DFT results

Compound  Space group  Case  Theory  Remark  Result
(SnO2)0.691(In2O3)0.212(ZnO)0.097 glass  -  -  r2SCAN+rVV10  a learned potential made the glass  constant-volume specific heat (harmonic approximation, 500 K) 0.437 J g⁻¹ K⁻¹; constant-volume specific heat (harmonic approximation, 600 K) 0.450 J g⁻¹ K⁻¹
TiIr  P4/mmm  -  r²SCAN  -  partial DOS of Ti 3d states at E_F per eV and Ti atom 1.26; partial DOS of Ir 5d states at E_F per eV and Ir atom 0.37
MgHg4S5  P3m1  -  r2SCAN + spin-orbit coupling  -  spin-orbit-induced spin splitting in the valence band 17 meV; linear-in-k valence-band spin-splitting parameter 0.84 eV Å; conduction-band spin splitting Δ_c 0.00 meV; conduction-band spin-splitting coefficient α 0.48 eV Å
BeSnPAs  Cc  -  B3PW91  -  calculated band gap 1.8 eV
Cu3Au3Al2  Immm  -  r²SCAN  -  calculated band gap in the presence of spin-orbit coupling 0.00 eV
Au4CuGa  Cmmm  (0 1 0) facet, thickness t = 10.9 Å  r²SCAN  -  work function 4.9 eV
CsCrSe2  R3m  -  HSE06  -  calculated band gap 1.7 eV
FrMg4Sb3  P4/mmm  -  r2SCAN+rVV10  -  conduction-band effective mass 0.34 m_e
W3FeB4  Pmm2  -  r²SCAN  -  calculated band gap in the presence of spin-orbit coupling 0.00 eV
GdAgSi  P-62m  (10-10) surface, ending in half a plane of GdAgSi over Ag  r²SCAN  -  direction-averaged surface stress (tensile positive) 0.3 N/m
BaCaIr2Si2  P4mm  -  r2SCAN+rVV10  -  Im ε_inter at ħω = 0.5 eV 24; Im ε_inter at ħω = 0.75 eV 21; Im ε_inter at ħω = 1 eV 16; Im ε_inter at ħω = 1.25 eV 15; Im ε_inter at ħω = 1.5 eV 14; Im ε_inter at ħω = 2 eV 13
Sr2SnTe3  Immm  -  r2SCAN + spin-orbit coupling  The undoped crystal's own electrons and holes change the coefficient by 10 μV/K or more up to 10¹⁸ per cm³ at 900 K, and the second set's often at heavier doping and lower temperature too. Those values hang on the gap, and on giving electrons and holes the same relaxation time. r2SCAN usually makes a gap too narrow. HSE06 gives these bands a gap of 1.56 eV  σ_aa/τ at zero doping and T = 900 K 0.00093 ×10¹⁸ per Ω m s; ratio of b-axis electrical conductivity to relaxation time at 900 K without doping 0.036 ×10¹⁸ per Ω m s; intrinsic c-axis conductivity normalised by the relaxation time τ at 900 K 0.00038 ×10¹⁸ per Ω m s